Crystal, Symmetry, System, Method, Remark, Result, observed
K₃In₄Br₈, #12, -, r²SCAN+rVV10, -, calculated band gap 0.39 eV, -
Ti₅Se₄, #87, -, PBEsol+DMFT, -, largest lasting moment of a d shell in the paramagnet 0.242 μB; largest instantaneous moment of a d shell 1.649 μB; mass enhancement of the quasiparticles 1.286, -
HfPdAs, #189, -, r2SCAN meta-GGA, -, reflectance (450 nm) 43 %; reflectance (550 nm) 44 %; reflectance (633 nm) 45 %; reflectance (650 nm) 45 %, -
CsHS2O7, P-1, electrons, HSE06+SOC, -, Seebeck coefficient at 300 K (doping 1e+18 per cm³) -417 μV/K; Seebeck coefficient at 300 K (doping 1e+19 per cm³) -226 μV/K; Seebeck coefficient at 300 K (doping 1e+20 per cm³) -75 μV/K, -
PdS₂, #58, -, r2SCAN meta-GGA, -, width of hyperbolic range 0.00 eV; mean interband ε2 from 800 to 2500 nm 22, -
MgCd2HgS4, P3m1, on the lattice of MgCd2HgSe4, PET-OMat-S (machine-learned potential), -, shear modulus (Hill average) 17.88 GPa; Young's modulus (Hill average) 43.69 GPa; elastic constant C11 51.60 GPa; elastic constant C12 16.46 GPa; elastic constant C13 11.07 GPa; elastic constant C33 55.03 GPa, -
P63/mmc MoSe2(0001) on Fm-3m CeO2(111), -, -, r²SCAN+rVV10, -, work of separation 0.372 J/m²; shortest distance across 3.07 Å; interface dipole -0.0156 eV, -
orthorhombic CaSnO₃, -, "wavelength: 266, thickness: 1200, diameter: 40, bias: 3, gap: G0W0, bands: semilocal", "a photodiode's simulation (drift-diffusion, with G0W0's gap and AMSET on r²SCAN's bands)", "for evenly absorbed light, since the calculation absorbs none", photodiode bandwidth 0.99 GHz; saturation current density 518.5 A/cm², -
ZnNiAl₄O₈, #160, -, r²SCAN+U, -, bulk over shear modulus 2.57; longitudinal sound speed 8.43 km/s; transverse sound speed 4.27 km/s; mean sound speed 4.78 km/s; Debye temperature 674 K; minimum lattice thermal conductivity 2.1 W/(m K), -
HfO2, Pca21, Al on Hf's site next to Al on Hf's site, HSE06 hybrid DFT, the host may rearrange around Al_Hf–Al_Hf(0), metastable transition level above valence band (0/-1) 1.98 eV; metastable transition level below conduction band (0/-1) 4.11 eV, -
P-4m2 HgCdTe2(100) [zincblende (110)] on I4/m Ba2CaWO6(112), -, -, r²SCAN+rVV10 with HSE06 band edges, -, valence offset (film less substrate) 2.77 eV; conduction offset (film less substrate) -1.04 eV, -
BaGe₂, #164, -, HSE06 hybrid DFT, -, calculated band gap 0.00 eV, "BaGe2 (orthorhombic, Pnma): band gap 1.0 eV"